formula & symmetry & system & functional & result \\
\hline
Cu$_{3}$AgP$_{8}$ & P2$_{1}$, monoclinic & temperature: 300 & HSE06 hybrid DFT & κ$_{ph}$ at 300 K along the most thermally conductive direction, from the BTE at the HSE06 level 1.48 W/mK; mean phonon thermal conductivity κ$_{ph}$ at 300 K for isotopically pure material (Boltzmann transport, HSE06) 1.09 W/mK; four-phonon scattering fraction for heat-carrying phonons at 300 K (BTE, HSE06) 16.0 %; mean free path above which phonons carry half of the heat at 300 K (Boltzmann transport, HSE06) 30.5 nm; aa component of the lattice thermal conductivity tensor at 300 K (phonon Boltzmann equation, DFT-HSE06) 0.92 W/mK; bb component of the lattice thermal conductivity tensor at 300 K (BTE with HSE06 force constants) 1.11 W/mK \\
Rb$_{2}$KCrF$_{6}$ & I4/m, tetragonal & - & r2SCAN+U & F 2p orbital occupancy per atom 5.7; centre of gravity of the occupied F 2p states with respect to the top of the valence band -3.44 eV \\